compound & symmetry & case & method & surface energy γ [J m⁻²] \\
\hline
Y-Pd-Zn compound YPdZn & Pnma & (112) facet & r2SCAN+rVV10 & 1.49 \\
Sr-Pt-Zn compound Sr3PtZn3 & C2/m & (100) facet & r2SCAN meta-GGA & 0.62 \\